{"formula": "La₂YGa₃N₆", "sg": "C2, no. 5", "xc": "HSE06", "energy of mixing from LaGaN2 and YGaN2 in the P3121 structure [meV/atom]": 4.090}